We ran HSE06 on Cd2PI (I-42d, tetragonal) and found that its calculated Eg is 1.99 eV.

When BiCuO2 (R-3m, rhombohedral) is calculated with r2SCAN+U, the calculated Eg is 1.08 eV.

When Ta2VSe4S2 (R3m, rhombohedral) is calculated with r2SCAN+rVV10, the calculated Eg is 0.00 eV.

In the lab, unstrained SnO (P4/nmm) shows a band gap of 0.7 eV (indirect, optical absorption). When alpha-SnO ([110] axis strained uniaxially by -2.4%) is calculated with rSCAN, the calculated Eg is 0.00 eV.

When BaYbCdSb2 (Cmc21) is calculated with r2SCAN+rVV10, the calculated Eg is 0.00 eV.

We ran HSE06 on BaMoN3 (C2/m) and found that its calculated Eg is 1.24 eV.

When Ti3NbAl6Pt6 (Pmm2, orthorhombic) is calculated with r2SCAN+D3(BJ), the calculated Eg is 0.00 eV.

We ran HSE06 on CsNi2Se3 (P-3m1, trigonal) and found that its calculated Eg is 1.01 eV.

We ran r2SCAN on LaPdAu3 (P21/m, monoclinic) and found that its calculated Eg is 0.00 eV.

We ran HSE06 on LiNbCoAl (P42/mmc, tetragonal) and found that its calculated Eg is 0.00 eV.

When Cd3Zn2Te4Se (Cm, monoclinic) is calculated with r2SCAN, the calculated Eg is 1.14 eV.

We ran AM05 on In4NPBi2 (P3m1, trigonal) and found that its calculated Eg is 0.00 eV.

When Ti2NbSiGe5 (C2) (at 8 GPa) is calculated with HSE06, the calculated Eg is 0.00 eV.

When NaBaAlS3 (Pnma, orthorhombic) is calculated with r2SCAN, the calculated Eg is 3.10 eV.

When Ca2BiF (P4/nmm, tetragonal) is calculated with r2SCAN, the calculated Eg is 1.08 eV.

When KCaI2Br (P1, triclinic) ((001) in-plane biaxial strain of +3%) is calculated with evGW0@r2SCAN, the calculated Eg is 6.42 eV.

We ran PBEsol+DMFT on YRuZn2 (I4/mmm) and found that its calculated Eg is 0.00 eV.

When In2CoNiBi2 (R3m, rhombohedral) is calculated with vdW-DF-cx, the calculated Eg is 0.00 eV.

We ran optPBE-vdW on Ba2SrNP (P4/mmm, tetragonal) and found that its calculated Eg is 0.00 eV.

We ran r2SCAN on Nb4RuPt3 (Pmmm) and found that its calculated Eg is 0.00 eV.

When AgAsO3 (C2/m, monoclinic) is calculated with HSE06, the calculated Eg is 1.98 eV.

When CaSnCl4 (C2/m, monoclinic) is calculated with HSEsol, the calculated Eg is 3.73 eV.

When NaAlF4 (Cmcm, orthorhombic) is calculated with HSE06, the calculated Eg is 9.27 eV.

When PtNO2F6 (Cmmm, orthorhombic) (at p = 1.5 GPa) is calculated with rVV10, the calculated Eg is 0.00 eV.